Task: estimate the r2SCAN+rVV10 result for ordered ZrSSe0.5Te0.5 (Pm, no. 6).
Answer: first-shell ⟨d⟩ at the Zr site 2.659 Å